First-principles data

According to r²SCAN, tetragonal intermetallic MgTiRh [No. 129] has a Ti 3d PDOS at E$_{F}$ (states/eV/Ti atom) of 0.90 and a Rh 4d PDOS at E$_{F}$ (states/eV/Rh atom) of 0.22.

At the r²SCAN level, V$_\text{O}^{0}$ in orthorhombic perovskite samarium scandium oxide (O-rich) shows a formation energy E$_{f}$ of 6.95 eV.

At the r2SCAN+rVV10 level, a (0001)-oriented surface of rhombohedral B$_{2}$O$_{6}$SnZr [No. 148] (another cut) (remark: may be polar) shows an E$_{surf}$ of 1.36 J/m^2.

According to r2SCAN+rVV10, ScIrCoIn [F-43m] has a DOS within ~0.2 eV of E$_{F}$ of 0.358 states/eV per atom and a ⟨v$_{F}$⟩ of 2.901 10⁵ m/s.

According to r2SCAN+SOC, orthorhombic copper silver sulfide [No. 63] (remark: The undoped crystal's own electrons and holes change the coefficient by 10 μV/K or more up to 10¹⁹ per cm³ at 600 K and up to 10²⁰ at 900 K, and the second set's often at heavier doping and lower temperature too. Those values, of which some even have their sign reversed, hang on the gap, and on giving electrons and holes the same relaxation time. r2SCAN usually makes a gap too narrow. HSE06 gives these bands a gap of 1.04 eV) has an undoped conductivity σ divided by scattering time τ at 300 K of 0.00086 ×10¹⁸ per Ω m s, an undoped conductivity σ divided by scattering time τ at 600 K of 0.14 ×10¹⁸ per Ω m s and an undoped conductivity σ divided by scattering time τ at 900 K of 1.0 ×10¹⁸ per Ω m s.

According to rVV10, triclinic AsBiO$_{8}$Ta$_{2}$ [No. 2] has a theoretical band gap of 2.83 eV.

According to r²SCAN, hexagonal chromium(III) nitride [No. 187] has an imaginary dielectric function ε$_{2}$ (interband only) at 0.5 eV of 30, an imaginary dielectric function ε$_{2}$ (interband only) at 0.75 eV of 21, an imaginary dielectric function ε$_{2}$ (interband only) at 1 eV of 26, an imaginary dielectric function ε$_{2}$ (interband only) at 1.25 eV of 18, an imaginary dielectric function ε$_{2}$ (interband only) at 1.5 eV of 16 and an imaginary dielectric function ε$_{2}$ (interband only) at 2 eV of 17.

According to r²SCAN, RhCuGa4 [I41/amd] has a width of the hyperbolic frequency range of 0.00 eV and an average imaginary part of the interband relative permittivity (800–2500 nm) of 36.

At the r²SCAN level, V$_\text{Mg}^{0}$ (next to 4 Mg and 12 Zn) in monoclinic intermetallic Mg$_{3}$Zn$_{8}$Ga [No. 8] (36-atom cell, from the pure elements) shows a formation energy E$_{f}$ of 0.92 eV.

At the r2SCAN+U+rVV10 level, tetragonal Cl$_{4}$FeH$_{4}$N [No. 88] shows an energy separation to the next valence band of the same spin of 0.00 eV.

According to r2SCAN+rVV10, C10H12CdN4O4 [P-1] has a density of states effective mass of holes of 18 m₀, a N$_{V}$ (300 K) of 1.9e+21 cm^-3 and an energy separation ΔE to the next valence band of 0.07 eV.

According to HSE06, tetragonal intermetallic Fe$_{4}$Ir$_{2}$GaSn [No. 115] has a theoretical band gap of 0.00 eV.

According to r2SCAN+rVV10, rhombohedral K$_{4}$SbSe$_{8}$Y$_{3}$ [No. 166] has a mean Bader basin volume V$_{Bader}$ of K of 21.2 Å^3, a mean Bader basin volume V$_{Bader}$ of Y of 15.4 Å^3, a mean Bader basin volume V$_{Bader}$ of Sb of 22.1 Å^3 and a mean Bader basin volume V$_{Bader}$ of Se of 38.1 Å^3.

At the r²SCAN level, rhombohedral BN$_{2}$Nd [No. 167] shows an energy separation ΔE to the next valence band of 0.00 eV.

According to r²SCAN, orthorhombic calcium niobium oxynitride [No. 26] has an energy above the convex hull of 2 meV per atom, a cohesive energy (E$_{coh}$) of 6.34 eV atom⁻¹ and a mass per unit volume of 4.78 g/cm³.

At the r²SCAN level, BaMg4AuZn2 [R-3m] shows an average volume per atom of 24.2 Å³/atom.

According to r2SCAN+SOC, electrons in Cu2CdGeTe2S2 [C2] (remark: The undoped crystal's own electrons and holes change the coefficient by 10 μV/K or more up to 10¹⁸ per cm³ at 600 K and up to 10¹⁹ at 900 K, and the second set's often at heavier doping and lower temperature too. Those values hang on the gap, and on giving electrons and holes the same relaxation time. r2SCAN usually makes a gap too narrow. HSE06 gives these bands a gap of 0.97 eV) has a maximum S²σ/τ at 300 K for abs(S) ≥ 100 μV/K of 1.1 ×10¹⁰ W/(m K² s) and a maximum S²σ/τ at 600 K for abs(S) ≥ 100 μV/K of 13 ×10¹⁰ W/(m K² s).

According to r²SCAN, Mn2Pd3 [I4/mmm] has an average volume per atom of 14.8 Å³/atom.

According to r2SCAN+U, LaAgMgFeO6 [Pc] has an AFM ordering temperature (T$_{N}$) of 41 K, a T$_{MFA}$ of 61 K, a Weiss temperature θ$_{W}$ of -45 K, a spin-wave bandwidth of 9.0 meV, a maximum magnon velocity of 5.3 km s⁻¹ and a minimum spin-wave velocity of 1.9 km s⁻¹.

At the r2SCAN+rVV10 level, NbSeS [R3m] (4 + 4 superlattice) shows a DOS within ~0.4 eV of E$_{F}$ of 0.703 states/eV per atom.

According to r2SCAN+SOC, electrons in alpha-BeCl2 [Ibam] has a thermopower S with 1e+18 carriers/cm³ at 300 K of -433 μV/K, a thermopower S with 1e+19 carriers/cm³ at 300 K of -240 μV/K, a thermopower S with 1e+20 carriers/cm³ at 300 K of -85 μV/K and a thermopower S with 1e+21 carriers/cm³ at 300 K of -36 μV/K.

At the r²SCAN level, triclinic NiP$_{2}$Si$_{3}$ [No. 1] shows an elastic constant C$_{24}$ of -30.1 GPa, an elastic constant C$_{25}$ of -22.5 GPa, an elastic constant C$_{26}$ of 7.3 GPa, an elastic constant C$_{34}$ of 17.5 GPa, an elastic constant C$_{35}$ of 15.3 GPa and an elastic constant C$_{36}$ of -2.2 GPa.

According to r²SCAN, Er2ZnS4 [Pnma] has a Fröhlich coupling constant α for electrons of 1.69, a polaron binding energy for electrons of 62 meV, a m*$_{pol}$ (electron) of 0.83 m₀, a dimensionless Fröhlich hole–phonon coupling constant of 1.72, an E$_{bind}$ of the hole polaron of 63 meV and a polaron-renormalised hole mass of 0.92 m₀.

According to r²SCAN, monoclinic intermetallic Ca$_{4}$Cu$_{2}$Al$_{3}$ [No. 12] has an average net Bader charge per Ca atom of 1.22 e, an average net Bader charge per Cu atom of -1.86 e and an average net Bader charge per Al atom of -0.39 e.